Calculated properties

* CrIr8 intermetallic [I4/mmm, no. 139]: r²SCAN magnitude of the Cr spin magnetic moment with spin-orbit coupling 2.06 μB, magnitude of the Ir spin magnetic moment with spin-orbit coupling 0.17 μB, net spin moment with SOC 0.76 μB per formula unit
* C8H2O3Br2 [P-1]: r²SCAN+rVV10 elastic stiffness C11 27.3 GPa, elastic stiffness C12 9.1 GPa, elastic stiffness C13 15.0 GPa, elastic stiffness C22 16.3 GPa, elastic stiffness C23 4.3 GPa, elastic stiffness C33 36.1 GPa
* MgTiAs2O6 [P3m1, no. 156]: DD-RSH-CAM with spin-orbit coupling calculated band-gap energy 4.31 eV
* rubidium barium actinium fluoride (RbBa2AcF8) [I-4m2, no. 119]: r²SCAN electric field gradient Vzz at F 1.20 ×10²¹ V/m², ηQ(F) 0.74
* silicon, argon in an interstitial position (Ar_i), growth conditions most conducive to defect formation: r²SCAN with HSE06 band edges E_form (EF at midgap) 6.64 eV
* In2Al3N3P2 [R3m, no. 160], at the lattice parameters of Ga2Al3N3P2: r²SCAN density of states within about 0.2 eV of the Fermi energy 0.078 states/eV per atom
* YAsSe [Pnma, no. 62]: r²SCAN Y 4d partial density of states at the Fermi level per eV per Y atom 0.001, As 4s partial density of states at the Fermi level per eV per As atom 0.002, As 4p partial density of states at the Fermi level per eV per As atom 0.009, Se 4p partial density of states at the Fermi level per eV per Se atom 0.001
* layered perovskite potassium tetrafluoromanganate(II): r²SCAN+U mean Bader atomic volume of potassium 19.8 Å³, mean Bader atomic volume of manganese 9.4 Å³, mean Bader atomic volume of fluorine 16.2 Å³
* Mg2TeS4 [Fdd2, no. 43]: r²SCAN energy above hull (E_hull) 92 meV atom⁻¹, atomisation energy per atom 3.37 eV per atom, mass per unit volume 3.35 g cm⁻³, formation enthalpy with spin-orbit coupling -0.860 eV per atom
* Ni3Pt12Al intermetallic [P4/mmm, no. 123]: r²SCAN Bader partial charge averaged over Ni sites 0.55 e, Bader partial charge averaged over Pt sites -0.32 e, Bader partial charge averaged over Al sites 2.22 e
* FeAl3Si2 [Pbcn]: r²SCAN closest Fe–Al contact distance 2.35 Å, closest Fe–Si contact distance 2.42 Å
* amorphous Ge0.1Te0.9O2: r²SCAN+rVV10 (remark: a learned potential made the glass) isochoric specific heat capacity from harmonic phonons at 100 K 0.184 J/g·K, isochoric specific heat capacity from harmonic phonons at 150 K 0.256 J/g·K, isochoric specific heat capacity from harmonic phonons at 200 K 0.309 J/g·K, isochoric specific heat capacity from harmonic phonons at 250 K 0.349 J/g·K, isochoric specific heat capacity from harmonic phonons at room temperature 0.378 J/g·K, isochoric specific heat capacity from harmonic phonons at 400 K 0.416 J/g·K